Computed values

- Ti2O3 [Cc]: hybrid DFT (HSE06) largest absolute integrated magnetization in any Ti atomic sphere 0.67 μ_B
- Cl₉Mn₂RbTl₃ [P3̄m1]: hybrid DFT (HSE06) largest absolute integrated magnetization in any Mn atomic sphere 4.15 μ_B
- CoIrLi₄O₆ [C2]: hybrid DFT (HSE06) largest absolute integrated magnetization in any Ir atomic sphere 0.90 μ_B, largest absolute integrated magnetization in any O atomic sphere 0.18 μ_B
- BaLa₂O₅V [Immm]: hybrid DFT (HSE06) largest absolute integrated magnetization in any V atomic sphere 1.97 μ_B